Computed values

We ran r²SCAN+rVV10 on C13H15ClMoO3 (space group P-1, #2) and found that its field gradient Vzz (Mo) is -10.6 ×10²¹ V/m², its field gradient's asymmetry (Mo) is 0.80, its quadrupole coupling size (Mo) is 5.63 MHz, its highest NQR line (Mo) is 1.54 MHz, its field gradient Vzz (Cl) is 18.3 ×10²¹ V/m² and its field gradient's asymmetry (Cl) is 0.08.
We ran r²SCAN + SOC on Cd2KCs3Br8 (space group P-3m1, #164) and found that its r2SCAN gap with the coupling is 3.92 eV.